First-principles data

We ran MACE-MPA-0 (machine-learned potential) on Co2FePtNi2 [P4mm, #99] and found that its unit-cell volume (Z = 1) is 72.63 Å³.
When IrRhCdPb [F-43m, #216] is calculated with OFR2, the volume of the unit cell (Z = 4) is 274.6 Å³.
We ran SevenNet-l3i5 (machine-learned potential) on CaAgBr4 [I4/mcm, #140] and found that its unit cell volume (24 atoms) is 720.2 Å³.
When hexagonal tungsten mononitride [P-6m2, #187] is calculated with LDA, the unit cell volume is 19.73 Å³, the number of formula units Z is 1 and the volume per atom is 9.866 Å³.
When Sc2Pt6B [Fm-3m, #225] is calculated with vdW-DF3-opt1, the volume of the conventional unit cell (36 atoms) is 542.5 Å³ and the volume per atom is 15.07 Å³.
When Sr2AlO4 [I4/mmm, #139] is calculated with SevenNet-0 (machine-learned potential), the conventional cell volume is 185.8 Å³ and the number of formula units Z is 2.
When diopside (calcium magnesium metasilicate) is calculated with B3LYP, the volume of the unit cell is 452.4 Å³ and the number of atoms in the cell is 40.
We ran r2SCAN on Ba4LiAg3Cu4As8 [I-42m, #121] and found that its volume of the conventional unit cell is 852.5 Å³ and its number of formula units Z is 2.
We ran r2SCAN on InGaSb2 [P2/m] and found that its conventional cell volume is 106.1 Å³ and its number of formula units Z is 1.
We ran SevenNet-0 (machine-learned potential) on Li2MgGeO4 (lithium magnesium germanate) [C2/m, #12] and found that its conventional cell volume is 146.2 Å³ and its number of formula units Z is 2.
We ran PET-MAD-S 1.6 (machine-learned potential) on Cu4Al3 [Immm, #71] and found that its cell volume V is 179.9 Å³, its number of formula units Z is 2 and its volume per atom is 12.85 Å³.
We ran r2SCAN on ReRh2Ir [P63/mmc] and found that its cell volume V (Z = 2) is 112.3 Å³.
We ran r2SCAN+rVV10 on KRhH2F8 [P-1, #2] and found that its conventional cell volume (Z = 1) is 157.7 Å³.
We ran SevenNet-0 (machine-learned potential) on CuCr2SnO6 [R3, #146] and found that its volume of the conventional unit cell (hexagonal axes, 30 atoms) is 331.6 Å³.
We ran r2SCAN on In3PAs2 [I-4m2, #119] and found that its cell volume V is 330.6 Å³ and its number of atoms in the cell is 12.
We ran r2SCAN+D4 on SiS2 (silicon disulfide) [P21/c, #14] and found that its cell volume (12 atoms) is 277.0 Å³ and its volume per atom is 23.08 Å³.
We ran r2SCAN on Ca3LaIn4 [R-3m, #166] and found that its conventional cell volume (hexagonal axes, Z = 3) is 698.2 Å³.
We ran r2SCAN on KC8 (potassium graphite) [Fddd, #70] and found that its volume of the unit cell (72 atoms) is 902.2 Å³.
When WIr [I41/amd, #141] is calculated with r2SCAN, the conventional cell volume is 119.7 Å³, the number of formula units Z is 4 and the volume per atom is 14.97 Å³.
When Sc4SnTe4 [C2/m, #12] is calculated with r2SCAN, the cell volume (18 atoms) is 509.9 Å³.
We ran LDA on Sn3Si5 [I-42m, #121] and found that its unit cell volume (16 atoms) is 396.7 Å³.
We ran r2SCAN+rVV10 on Rb2SbBrCl4 [C2, #5] and found that its unit cell volume is 543.8 Å³ and its number of atoms in the cell is 16.
We ran LDA on NiAsSe [Pmn21, #31] and found that its unit-cell volume is 97.90 Å³ and its number of formula units Z is 2.
We ran LDA+U on YLuTaAsO8 [I-4m2] and found that its conventional cell volume is 317.2 Å³ and its number of formula units Z is 2.